a learned potential, harmonic, on a structure that the potential relaxed and DFT didn't gives Na2KB3O6 (C2/c, #15) (element: Na) a ratio of the lowest phonon gap's upper edge to its lower (1 if there is no gap) by a learned potential of 1.27, a zero-point energy by a learned potential of 97.4 meV per atom, a vibrational entropy at 298 K by a learned potential of 232 J/(mol K) and a mean frequency of Na's vibrations by a learned potential of 157 cm⁻¹.

a learned potential, harmonic, on a structure that the potential relaxed and DFT didn't predicts that BaRuSb3 (I4mm) (element: Sb) has a ratio of the lowest phonon gap's upper edge to its lower (1 if there is no gap) by a learned potential of 1, a zero-point energy by a learned potential of 22.7 meV per atom, a vibrational entropy at 298 K by a learned potential of 204.5 J/(mol K), a mean frequency of Sb's vibrations by a learned potential of 119 cm⁻¹ and a root-mean-square displacement of Sb along one axis at 298 K by a learned potential of 0.087 Å.

a learned potential, harmonic, on a structure that the potential relaxed and DFT didn't gives ε-InAu3 (element: Au) a ratio of the lowest phonon gap's upper edge to its lower (1 if there is no gap) by a learned potential of 1, a zero-point energy by a learned potential of 16.4 meV per atom, a vibrational entropy at 298 K by a learned potential of 195.2 J/(mol K), a mean frequency of Au's vibrations by a learned potential of 80 cm⁻¹ and a root-mean-square displacement of Au along one axis at 298 K by a learned potential of 0.104 Å.

PET-MAD, harmonic (on a structure that the potential relaxed and DFT didn't) predicts that TaK3Se6 (P1, #1) has a ratio of the lowest phonon gap's upper edge to its lower (1 if there is no gap) by a learned potential of 1.28, a zero-point energy by a learned potential of 22.2 meV per atom, a vibrational entropy at 298 K by a learned potential of 446 J/(mol K) and a harmonic heat capacity at 298 K by a learned potential of 240 J/(mol K).

PET-OMAD, harmonic (on a structure that the potential relaxed and DFT didn't) predicts that Tl2Ni3S2 (R-3m, #166) (element: Ni) has a ratio of the lowest phonon gap's upper edge to its lower (1 if there is no gap) by a learned potential of 1.38, a zero-point energy by a learned potential of 32.4 meV per atom, a vibrational entropy at 298 K by a learned potential of 253.4 J/(mol K), a harmonic heat capacity at 298 K by a learned potential of 161.7 J/(mol K), a mean frequency of Ni's vibrations by a learned potential of 168 cm⁻¹ and a root-mean-square displacement of Ni along one axis at 298 K by a learned potential of 0.103 Å.

a learned potential, harmonic, on a structure that the potential relaxed and DFT didn't gives ZrOF2·6H2O (P2/m, #10) a ratio of the lowest phonon gap's upper edge to its lower (1 if there is no gap) by a learned potential of 1.07, a zero-point energy by a learned potential of 205.9 meV per atom and a vibrational entropy at 298 K by a learned potential of 299 J/(mol K).

a learned potential, harmonic, on a structure that the potential relaxed and DFT didn't predicts that Rb2Ge2O3 (I213, #199) has a ratio of the lowest phonon gap's upper edge to its lower (1 if there is no gap) by a learned potential of 1.05, a zero-point energy by a learned potential of 44.1 meV per atom and a vibrational entropy at 298 K by a learned potential of 215.6 J/(mol K).

a learned potential, harmonic, on a structure that the potential relaxed and DFT didn't predicts that IrHf3 (I-42m, #121) has a ratio of the lowest phonon gap's upper edge to its lower (1 if there is no gap) by a learned potential of 1, a zero-point energy by a learned potential of 19.5 meV per atom and a vibrational entropy at 298 K by a learned potential of 175.6 J/(mol K).